First-principles data

Crystal  Space group  Functional  net magnetization [Bohr magnetons per atom]
RuYSr$_2$O$_6$  Fm$\bar{3}$m  r²SCAN  0.0